crystal & symmetry & method & remark & result \\
\hline
orthorhombic NbSi₄Ti₂V & No. 25 & PBE & - & unit cell volume (8 atoms) 117.0 Å³ \\
tetragonal AgBiOS & No. 129 & r²SCAN & - & unit-cell volume 142.9 Å³; number of formula units Z 2 \\
trigonal HgMg₂SeTe₂ & No. 156 & SevenNet-0 (machine-learned potential) & - & conventional cell volume (6 atoms) 196.4 Å³; volume per atom 32.74 Å³ \\
orthorhombic Si₂Te & No. 63 & r2SCAN+rVV10 & - & unit cell volume 310.8 Å³; number of formula units Z 4 \\
orthorhombic Ag₃Co₂PdSc₃Zn₃ & No. 44 & HSE06 & doubtful & cell volume V 398.0 Å³; number of atoms in the cell 24 \\
trigonal C₂₆Os₁₈Ta₂₇ & No. 143 & r²SCAN & - & unit-cell volume 3417 Å³; number of atoms in the cell 284; volume per atom 12.03 Å³ \\
tetragonal AlInPt₆ & No. 123 & HSE06 & - & unit cell volume 122.7 Å³; number of formula units Z 1 \\
orthorhombic Ba₂P₂Pb & No. 36 & PET-OMat-S (machine-learned potential) & - & unit cell volume (20 atoms) 661.8 Å³ \\